Formula & Space group & Theory & Computed band gap [eV] \\
\hline
ordered InSe0.5S0.5 & #160 & r2SCAN+D3(BJ) & 1.0 \\